First-principles data

Within r2SCAN meta-GGA, neutral V_O (next to 1 In and 1 Sb) in Ba3InO9Sb2 (P-3m1) (45 atoms per supercell, pure elements as reference) (remark: doubtful) is found to have a defect formation enthalpy ΔH_f of 3.7 eV.

A neutral Se vacancy (site 1 of 3) in Zn6SSe5 (Pmm2) (24-atom cell, from the pure elements) was studied in r2SCAN+D3(BJ), where its defect formation enthalpy ΔH_f equals 4.1 eV.

Within r2SCAN meta-GGA, neutral V_In in Ag2AlInPd2Zr2 (P-4m2) (32 atoms per supercell, pure elements as reference) is found to have a defect formation enthalpy ΔH_f of 2.8 eV.

Within r2SCAN meta-GGA, neutral In_Mg in magnesium indium selenide (Fd-3m) (28 atoms per supercell, pure elements as reference) is found to have a defect formation enthalpy ΔH_f of 2.1 eV.

Neutral V_Sn (next to 1 Ge and 3 Sn) in GeSiSn2 (P63mc) (32 atoms per supercell, pure elements as reference) was studied in r2SCAN meta-GGA, where its defect formation enthalpy ΔH_f equals 0.9 eV.

Within AM05, a neutral Au-on-Rh antisite in RhAu2Zn3 (P4/mmm) (24-atom cell, from the pure elements) (remark: doubtful: it includes the strain energy of another functional's geometry) is found to have a defect formation enthalpy ΔH_f of 0.5 eV.

Within HSE06 hybrid DFT, a neutral S interstitial in Mg2OS (Pmmn) (32-atom cell, from the pure elements) (remark: doubtful: it includes the strain energy of another functional's geometry) is found to have a defect formation enthalpy ΔH_f of 2.6 eV.

Within DFT (PBEsol), neutral V_Zn (site 2 of 4) in Mg3S7Zn4 (Cm) (42 atoms per supercell, pure elements as reference) (remark: doubtful) is found to have a defect formation enthalpy ΔH_f of 4.5 eV.